GGA-PBEsol predicts that Cd3Mg2S5 (space group R-3m, rhombohedral) (remark: without LO-TO splitting) has a highest-frequency Γ mode without LO–TO splitting of 354 cm^-1. HSE predicts that CoRhTa2 (space group P4/mmm, tetragonal) (remark: without LO-TO splitting) has a highest-frequency Γ mode without LO–TO splitting of 205 cm^-1. HSE predicts that LaPt3Zn2 (space group P6/mmm) (remark: without LO-TO splitting) has a highest-frequency Γ mode without LO–TO splitting of 251 cm^-1. r²SCAN gives PdCoZr4 (space group P4/mmm, tetragonal) (remark: without LO-TO splitting) a highest-frequency Γ mode without LO–TO splitting of 226 cm^-1. rVV10 gives C4F6 (space group R-3m, rhombohedral) ((0001) plane strained biaxially by +3%, remaining dimensions unchanged) (remark: without LO-TO splitting) a highest-frequency Γ mode without LO–TO splitting of 2316 cm^-1. r²SCAN predicts that InZn3YO6 (space group R3m, rhombohedral) (in the ScZn3InO6 lattice) (remark: without LO-TO splitting) has a highest-frequency Γ mode without LO–TO splitting of 744 cm^-1. PET-OMAD-S (machine-learned potential) predicts that GaSc5N6 (space group P2/m, monoclinic) (remark: without LO-TO splitting) has a highest-frequency Γ mode without LO–TO splitting of 668 cm^-1. PET-MAD-S 1.6 (machine-learned potential) predicts that Hf6N5 (space group C2/m) (remark: without LO-TO splitting) has a highest-frequency Γ mode without LO–TO splitting of 541 cm^-1. PET-OMat-S+D3(BJ) (machine-learned potential) predicts that Zn3MgSe2Te2 (space group P3m1, trigonal) (pressurized to 8 GPa) (remark: without LO-TO splitting) has a highest-frequency Γ mode without LO–TO splitting of 380 cm^-1. MACE-MPA-0 (machine-learned potential) predicts that CuAg2Mo2 (space group I4mm, tetragonal) (uniaxial [001] strain of +0.8%) (remark: without LO-TO splitting) has a highest-frequency Γ mode without LO–TO splitting of 191 cm^-1. r2SCAN+rVV10 predicts that SnTiSeTe3 (space group P3m1, trigonal) (remark: without LO-TO splitting) has a highest-frequency Γ mode without LO–TO splitting of 261 cm^-1. GGA-PBEsol predicts that Ag2CaSr (space group Amm2, orthorhombic) (remark: without LO-TO splitting) has a highest-frequency Γ mode without LO–TO splitting of 154 cm^-1. r2SCAN+rVV10 predicts that SrAs (space group P-62m, hexagonal) (remark: without LO-TO splitting) has a highest-frequency Γ mode without LO–TO splitting of 238 cm^-1. PET-OMat-S (machine-learned potential) gives CaAl2S4 (calcium thioaluminate) (space group Cccm, orthorhombic) (remark: without LO-TO splitting) a highest-frequency Γ mode without LO–TO splitting of 506 cm^-1. GGA-PBEsol predicts that B2 CoFe (space group Pm-3m) (+2.4% biaxial strain in the (110) plane) (remark: without LO-TO splitting) has a highest-frequency Γ mode without LO–TO splitting of 257 cm^-1. BEEF-vdW predicts that Ge2Y2S5 (space group P-3m1, trigonal) (remark: without LO-TO splitting) has a highest-frequency Γ mode without LO–TO splitting of 296 cm^-1.